Compound  Symmetry  System  Method  Result
silver gold germanide (Ag5Au6Ge)  Immm, No. 71  -  r²SCAN  mean interband ε2 from 800 to 2500 nm 54
cesium copper gold chloride (Cs2CuAuCl6)  I4/mmm, No. 139  -  r2SCAN+rVV10  mean electron mass 0.33 electron masses
hafnium molybdenum tin selenide (HfMoSn2Se8)  C2/m, No. 12  -1.5% (010) biaxial strain  PBEsol+DMFT  calculated band gap 0.0 eV
GaAl4B6  R-3m  -  LDA  bulk modulus 151 GPa